tetragonal SrMg2Ir2B (P4/mmm) / r2SCAN / interband ε2 (3 eV): 11 / interband ε2 (5 eV): 4.2
tetragonal Hg2CdZnS4 (I-42m), lithium incorporated on the zinc sublattice (Li_Zn), optimal growth conditions for forming the defect / r2SCAN with HSE06 band edges / formation energy with Fermi level in mid gap: 0.41 eV
tetragonal CoAlGe (P4/nmm) / PET-OMat-S (machine-learned potential) / energy of formation: -0.34 eV/atom
tetragonal Zr4VFe5 (P4/mmm) / r2SCAN / reflectance (450 nm): 50 % / reflectance (550 nm): 54 % / reflectance (633 nm): 55 % / reflectance (650 nm): 55 %
Ca3MoO6 (R-3), Ca vacancy / the study of a defect in HSE06 (with r2SCAN's lattice and size correction) / defect's donor level by HSE06, below the conduction-band bottom: 2.40 eV / defect's acceptor level by HSE06, above the valence-band top: 1.71 eV / defect's deepest level by HSE06, from the nearer band edge: 1.71 eV
hexagonal Bi2Nb3S6 (10-10) (P63/mcm), NbS2 termination above BiNbS2 and, on the other side, BiNbS2 termination above BiNbS2 / r2SCAN / mean surface energy: 1.10 J/m² / mean tensile surface stress averaged over directions: -0.1 N/m
La15Mg4In (P4/mmm) / r2SCAN / energy of formation: -0.10 eV/atom
triclinic NpAm(PO4)2 (P-1) / HSE06 / calculated least direct gap: 1.15 eV
Mg2ZrSnO6 (R3) / LDA / calculated smallest direct gap: 4.054 eV
monoclinic ZrTe2Br5 (C2/m) / r2SCAN+rVV10 shifted to the HSE06 gap / refractive index at 589 nm (along b): 1.76 / refractive index at 589 nm (at 6° from a): 1.70 / refractive index at 589 nm (nearly perpendicular to the ab plane): 2.46
hexagonal Zr6PtSn2 (P-62m) / r2SCAN / permittivity at 633 nm (ε1): -0.16 / permittivity at 633 nm (ε2): 19
orthorhombic Ca5Al2P6 (Pbam) / r2SCAN / energy of formation: -1.21 eV/atom
Cr2SnTeO8 (Cmmm), at 600 K / r2SCAN+U / frequency below which heat is carried (50%): 98 cm-1 / frequency below which heat is carried (90%): 258 cm-1
IrAs3 (Im-3) / revPBE+D3 / energy of formation: -0.39 eV/atom
orthorhombic KAs (001)/monoclinic HfO2 (11-1) junction / r2SCAN+rVV10 with HSE06 band edges / valence offset (film less substrate): 4.57 eV / conduction offset (film less substrate): 0.255 eV
monoclinic ZrTaS4 (C2/m) / r2SCAN+rVV10 / interband ε2 (0.5 eV): 2.6 / interband ε2 (0.75 eV): 2.8 / interband ε2 (1 eV): 0.47 / interband ε2 (1.25 eV): 0.09 / interband ε2 (1.5 eV): 0.94 / interband ε2 (2 eV): 7.6
orthorhombic Ge4NbWN8 (Pmma) / r2SCAN / net moment: 0.00 μB/atom
orthorhombic C4H7N2O3PZn (P212121) / r2SCAN+rVV10 / nearest neighbours (C–H): 1.08 Å / nearest neighbours (C–N): 1.33 Å / nearest neighbours (P–H): 1.41 Å / nearest neighbours (P–O): 1.53 Å / nearest neighbours (Zn–O): 1.93 Å
tetragonal CsRbCu2F6 (I422) / r2SCAN+SOC / volume: 15.3 Å³/atom
rhombohedral Pb3MgCl8 (R-3m) / r2SCAN+rVV10 / mean Bader basin volume (Pb): 24.5 Å³ / mean Bader basin volume (Mg): 5.8 Å³ / mean Bader basin volume (Cl): 32.2 Å³
monoclinic Mn2TiO6 (P21) / r2SCAN+U / bulk modulus: 198 GPa
monoclinic scandium oxyiodide (C2/m) / r2SCAN+rVV10 / energy above hull: 0.0 meV/atom / cohesive energy: 5.68 eV/atom / density: 4.67 g/cm³ / formation energy with spin-orbit coupling: -2.829 eV/atom
monoclinic Cs2VSeS2 (C2/m) / r2SCAN+rVV10 / electrons per atom (filled shells, Cs 5p): 6.0 / band centre from the valence band top (filled shells, Cs 5p): -8.64 eV / electrons per atom (filled shells, V 3d): 3.8 / band centre from the valence band top (filled shells, V 3d): -2.49 eV / electrons per atom (filled shells, Se 4p): 4.9 / band centre from the valence band top (filled shells, Se 4p): -2.07 eV
rhombohedral Cs3Tl3CdCl8 (R-3m) / r2SCAN+rVV10 / volume: 37.1 Å³/atom